Simulation summary

1. Ti2PdPtZn4 (P-4m2): r2SCAN meta-GGA absorption of a small sphere in water (400 to 700 nm) 15 μm²/μm³, absorption of a small sphere in water (700 to 1350 nm) 3.5 μm²/μm³
2. CaY2Ag2 (P4/mbm): r2SCAN meta-GGA absorption of a small sphere in water (400 to 700 nm) 40 μm²/μm³, absorption of a small sphere in water (700 to 1350 nm) 5.9 μm²/μm³
3. Ba₄Sc₃UO₁₂ (Im3̄m): r2SCAN meta-GGA absorption of a small sphere in water (400 to 700 nm) 2.1 μm²/μm³, absorption of a small sphere in water (700 to 1350 nm) 2.7 μm²/μm³
4. Rh₂HfIn (P4/mmm): r2SCAN meta-GGA absorption of a small sphere in water (400 to 700 nm) 14 μm²/μm³, absorption of a small sphere in water (700 to 1350 nm) 5.8 μm²/μm³
5. Ni₇ZnP₂ (I4/mmm): r2SCAN meta-GGA absorption of a small sphere in water (400 to 700 nm) 18 μm²/μm³, absorption of a small sphere in water (700 to 1350 nm) 4.6 μm²/μm³
6. LaHgSi (Cmcm): r2SCAN meta-GGA absorption of a small sphere in water (400 to 700 nm) 19 μm²/μm³, absorption of a small sphere in water (700 to 1350 nm) 4.4 μm²/μm³
7. Ti₂RhGa (Cmmm): r2SCAN meta-GGA absorption of a small sphere in water (400 to 700 nm) 14 μm²/μm³, absorption of a small sphere in water (700 to 1350 nm) 5.1 μm²/μm³
8. Nb₃Ir₄Zn (P4/mmm): r2SCAN meta-GGA absorption of a small sphere in water (400 to 700 nm) 9.4 μm²/μm³, absorption of a small sphere in water (700 to 1350 nm) 6.4 μm²/μm³
9. TaNbMo2 (F-43m): r2SCAN meta-GGA absorption of a small sphere in water (400 to 700 nm) 10 μm²/μm³, absorption of a small sphere in water (700 to 1350 nm) 4.0 μm²/μm³
10. La₆RhIr₂N (R3): r2SCAN meta-GGA absorption of a small sphere in water (400 to 700 nm) 14 μm²/μm³, absorption of a small sphere in water (700 to 1350 nm) 6.7 μm²/μm³
11. CaYNi₂ (R3m): r2SCAN+rVV10 absorption of a small sphere in water (400 to 700 nm) 23 μm²/μm³, absorption of a small sphere in water (700 to 1350 nm) 7.2 μm²/μm³
12. MnPt₆Al (P4/mmm): r2SCAN meta-GGA absorption of a small sphere in water (400 to 700 nm) 11 μm²/μm³, absorption of a small sphere in water (700 to 1350 nm) 4.7 μm²/μm³
13. ScMg₂Ni (Cmcm): r2SCAN meta-GGA absorption of a small sphere in water (400 to 700 nm) 20 μm²/μm³, absorption of a small sphere in water (700 to 1350 nm) 5.6 μm²/μm³
14. MgZr3 (P4/mmm): r2SCAN meta-GGA absorption of a small sphere in water (400 to 700 nm) 15 μm²/μm³, absorption of a small sphere in water (700 to 1350 nm) 4.1 μm²/μm³
15. Mg3ZrRh4 (R-3m): r2SCAN meta-GGA absorption of a small sphere in water (400 to 700 nm) 18 μm²/μm³, absorption of a small sphere in water (700 to 1350 nm) 5.9 μm²/μm³
16. YPtAl₃ (I4mm): r2SCAN meta-GGA absorption of a small sphere in water (400 to 700 nm) 16 μm²/μm³, absorption of a small sphere in water (700 to 1350 nm) 5.7 μm²/μm³